First-principles data

Within r2SCAN+U, calcium nickel platinum oxide (CaNiPt3O8) (space group R-3m) is found to have a net magnetic moment per formula unit of 0.00 μB.